Compound	Space group	System	Method	Remark	Result
ZnMn2S4	Fd-3m	neutral S vacancy, S-rich	DFT-r2SCAN	-	energy of formation with atoms fixed at their unrelaxed positions 2.33 eV; total magnetic moment change ΔM 2 Bohr magnetons
antifluorite Ir₂P(100)/rock-salt MgO(100)	-	-	r²SCAN+rVV10	-	minimum distance across the interface d_min 2.28 Å; interface dipole (ID) 2.85 eV
Ga₂In₃NiY₃	No. 189	-	DFT-r2SCAN	-	4d-projected local density of states at the Fermi level per eV per yttrium atom 0.48; 3d-projected local density of states at the Fermi level per eV per nickel atom 0.18; 5s-projected local density of states at the Fermi level per eV per indium atom 0.017; 5p-projected local density of states at the Fermi level per eV per indium atom 0.15; 4s-projected local density of states at the Fermi level per eV per gallium atom 0.012; 4p-projected local density of states at the Fermi level per eV per gallium atom 0.12
Cr₂NiAg₂S₆	No. 12	-	DFT-r2SCAN	-	second-order elastic constant C46 1.2 GPa
W₃Ti₅CN₃	No. 44	-	DFT-r2SCAN	-	longest N bond length in the first coordination shell 2.140 Å
CsSiF₅	No. 44	-	DFT-HSE06	-	theoretical E_g^dir 8.83 eV; theoretical E_gap with SO coupling 8.83 eV
PdCoTeO₆	No. 163	-	r²SCAN+U	-	maximum local spin magnetic moment μ_spin within a sphere 2.66 Bohr magnetons; average spin splitting in the highest 1 eV of occupied states 0.021 eV; mean spin splitting ⟨ΔE_s⟩ of the empty bands (lowest 1 eV) 0.017 eV; energy of the lowest competing magnetic order relative to the lowest altermagnetic order 0.6 meV per magnetic atom
Pb on InAs(001)	-	-	r²SCAN with HSE06 band edges	this method failed a lab check: a barrier's change between two contacts on one III–V crystal; this method failed a lab check: a barrier's change between two nitrides or other such compounds on Si or Ge	Φ_Bn -0.17 eV; Φ_Bp 0.42 eV
RhNiF₆	No. 148	-	r²SCAN+U	-	T_C 55 K; mean-field ordering temperature 72 K; Weiss temperature θ_W 63 K; magnon band width 50 meV; quadratic spin-wave dispersion coefficient 67 meV Å²; A_ex 0.85 pJ/m
Rh₂Ni₂La₃Ge₄	No. 71	-	DFT-r2SCAN	-	average atomic basin volume of lanthanum from Bader analysis 21.4 Å3; average atomic basin volume of nickel from Bader analysis 14.5 Å3; average atomic basin volume of rhodium from Bader analysis 23.3 Å3; average atomic basin volume of germanium from Bader analysis 19.9 Å3
ReRb₂CsO₄	No. 113	-	DFT (LDA)	-	relative energy E_rel (reference: I4̄ ordering) -2.242 meV per atom
half-Heusler HfPdSn	F-43m	at 1.5 GPa	PBEsol on HSE06 bands + SOC	-	spherically averaged electron mobility μ_n (300 K) 234.9 cm²/(V s); μ_p at room temperature (isotropic average) 116.9 cm²/(V s)
double perovskite WMgCa₂O₆	-	-	DFT-r2SCAN	-	second-order elastic constant C44 106 GPa; second-order elastic constant C55 90.9 GPa; second-order elastic constant C66 77.2 GPa; second-order elastic constant C15 3.5 GPa; second-order elastic constant C25 -3.3 GPa; second-order elastic constant C35 5.5 GPa
HgTlCl₃	No. 62	-	r²SCAN+rVV10 shifted to the HSE06 gap	-	threshold energy for direct absorption of 1 per micrometer 3.81 eV; theoretical excess of the optical onset over the energy gap 0.36 eV; threshold energy for direct absorption of 10 per micrometer 4.11 eV; direct-transition absorption coefficient α(589 nm) 0.00 per μm; maximum theoretical PV efficiency for a 0.5-micrometer-thick absorber (direct absorption only) 0.5 %
Au₆PdMg	No. 139	-0.8% (001) biaxial strain	DFT-r2SCAN	doubtful	energy relative to the unstrained structure 0.795 meV per atom
AlZnTa₂	No. 38	-	DFT-r2SCAN	-	electronic density of states near the Fermi level (within about 0.4 eV) 0.422 states/eV per atom
NiTa₈	No. 139	-	DFT-r2SCAN	-	electronic density of states N(E_F) with SO coupling 0.81 per eV per atom; E_coh with spin-orbit coupling 7.21 eV atom⁻¹
BaMgZn2Al	I4mm	-	DFT-r2SCAN	-	shortest Zn–Al bond length 2.61 Å; shortest Mg–Zn bond length 2.78 Å; shortest Ba–Zn bond length 3.53 Å
Nb4Ru2Mo3	P-3m1	-	SCAN+rVV10	-	electronic density of states near the Fermi level (within about 0.2 eV) 0.617 states/eV per atom
W₂GaAlSc₂O₁₂	No. 147	-	DFT-r2SCAN	-	atomic volume 11 Å³ per atom
MoHfTa₂P₄	No. 156	-	DFT-PBEsol	-	atomic volume 16 Å³ per atom
(010)-oriented Rh₂NiMg₃ surface	No. 65	treated as non-magnetic	DFT-r2SCAN	-	surface energy σ 1.6 J m⁻²
TcGe2	I4/mmm	-	DFT-PBEsol	-	net magnetic moment μ 0.0 μB/atom
Pd₂GeO₆	No. 12	-	r²SCAN+rVV10	-	hole effective mass (harmonic mean over directions) 2.422 m_0